r2SCAN run on ScAl5N6 (space group #157), neutral Vac(Al) (site 2 of 2), 36-atom supercell finished: net spin moment of the cell = 3 μB, largest spin moment on one atom = 0.582 μB
r2SCAN run on YUO4 (space group #141), W(U), 1/4 substitution finished: net spin moment of the cell = 4 μB, largest spin moment on one atom = 1.028 μB
rVV10 run on CuAs7PS7Br (space group #14), Se(Br), 1/4 substitution finished: net spin moment of the cell = 0.984 μB, largest spin moment on one atom = 0.129 μB
r2SCAN+D3(BJ)-ATM run on zeta-niobia, Ge(Nb), 1/8 substitution finished: net spin moment of the cell = 1 μB, largest spin moment on one atom = 0.743 μB
TPSS run on In6N5As (space group #156), neutral Vac(In) (site 6 of 6), 36-atom supercell (remark: doubtful: the moment doesn't fit the electron count, so bands are partly filled on this k-mesh) finished: net spin moment of the cell = 1.399 μB, largest spin moment on one atom = 0.350 μB
r2SCAN run on monoclinic hafnium dioxide, Y(Hf), 12.5% Y substitution finished: net spin moment of the cell = 1 μB, largest spin moment on one atom = 0.144 μB
r2SCAN+rVV10 run on scheelite zirconium orthogermanate, W(Zr), 1/4 substitution (remark: doubtful: the run may have ended in a false, metastable or unconverged electronic or spin state) finished: net spin moment of the cell = 2 μB, largest spin moment on one atom = 1.205 μB
HLE17 run on SrCa5Se6 (space group C2/m), As substituting for Se (site 1 of 2), 1 in 18 finished: net spin moment of the cell = 1 μB
PBEsol run on RbKAuP (space group Amm2), neutral Au vacancy, 32-atom cell (remark: doubtful) finished: net spin moment of the cell = 0.076 μB, largest spin moment on one atom = 0.017 μB
r2SCAN+rVV10 run on K3Na3Pt3SbTe5 (space group #1), dopants far apart finished: net spin moment of the cell = 2 μB, largest spin moment on one atom = 0.241 μB
sX-LDA run on Ga4Al2PSb5 (space group #156), Ge(Ga) (site 4 of 4), 1/12 substitution (remark: doubtful) finished: net spin moment of the cell = 0.500 μB, largest spin moment on one atom = 0.044 μB
r2SCAN+D4 run on ordered Mg0.25Cd0.75S0.75Te0.25 (space group #8), Bi(Te) (next to 3 Cd and 1 Mg), 1/4 substitution (remark: doubtful) finished: net spin moment of the cell = 0.333 μB, largest spin moment on one atom = 0.103 μB
r2SCAN run on ordered AlP0.8Sb0.2 (space group #82), neutral Vac(Sb), 40-atom supercell finished: net spin moment of the cell = 1 μB, largest spin moment on one atom = 0.064 μB
HSEsol run on BaCaZnS3 (space group #63), neutral Vac(Zn), 36-atom supercell finished: net spin moment of the cell = 2 μB, largest spin moment on one atom = 0.359 μB
PBEsol run on ScTaO4 (scandium orthotantalate) (space group #4), N(O) (site 4 of 4), 12.5% N substitution finished: net spin moment of the cell = 1 μB, largest spin moment on one atom = 0.451 μB
PBEsol run on CdZn2S3 (space group #8), Ag(Cd) (site 2 of 2), 1/6 substitution (remark: doubtful) finished: net spin moment of the cell = 0.082 μB, largest spin moment on one atom = 0.015 μB
PBEsol run on CsCuS4 (space group #19), Sb(S) (next to 1 Cu and 1 S), 1/32 substitution finished: net spin moment of the cell = 1 μB, largest spin moment on one atom = 0.199 μB
r2SCAN run on CsMg2Cd2As3 (space group Pmmm), neutral Cd-on-As antisite (8-fold site), 32-atom cell (remark: doubtful) finished: net spin moment of the cell = 0.481 μB, largest spin moment on one atom = 0.045 μB
PBEsol run on tetragonal H6PNO4, Si(N), 1/4 substitution finished: net spin moment of the cell = 1 μB, largest spin moment on one atom = 0.096 μB